{"formula": "Pca2₁ ZrO₂ (210) grown on P4/mmm TiAl (101)", "xc": "r²SCAN+rVV10", "remark": "an idealized interface; this method failed its lab check", "clamped-ion inverse interface capacitance [m²/F]": -1.6, "excess equivalent oxide thickness Δteq at fixed ionic positions [Å]": -0.5}
{"formula": "Fm-3m MgO(100) on Pm-3m NiAl(110)", "xc": "r²SCAN+rVV10", "remark": "an idealized interface; this method failed its lab check", "clamped-ion inverse interface capacitance [m²/F]": 0.5, "excess equivalent oxide thickness Δteq at fixed ionic positions [Å]": 0.2}
{"formula": "Pca2₁ ZrO₂ (210) grown on Fm-3m Al (111)", "xc": "r²SCAN+rVV10", "remark": "an idealized interface; this method failed its lab check", "clamped-ion inverse interface capacitance [m²/F]": 0.4, "excess equivalent oxide thickness Δteq at fixed ionic positions [Å]": 0.1}
{"formula": "P42/mnm TiO2(101) on Fm-3m Rh(111)", "xc": "r²SCAN+rVV10", "remark": "an idealized interface; this method failed its lab check", "clamped-ion inverse interface capacitance [m²/F]": -1.5, "excess equivalent oxide thickness Δteq at fixed ionic positions [Å]": -0.5}
{"formula": "Pnma LaYO₃ (110) grown on ML WSe₂", "xc": "r²SCAN+rVV10", "remark": "an idealized interface; this method failed its lab check", "clamped-ion inverse interface capacitance [m²/F]": 10.2, "excess equivalent oxide thickness Δteq at fixed ionic positions [Å]": 3.5}